Calculated properties

At the PBEsol level, Ba2MnZn2As2O2 (I4/mmm) (spins alternating (110) planes) shows a volume per atom of 18.6 Å^3/atom. At the r²SCAN+rVV10 level, amorphous Ge29Sb20Se51 (at.%) (remark: a learned potential made the glass) shows a density (d) of 4.904 g/cm^3, a tensile modulus of 24.956 GPa, a mean coordination number of 2.807, a mean bond length ⟨d⟩ of 2.530 angstrom and a formation energy per atom of -0.127 eV atom⁻¹.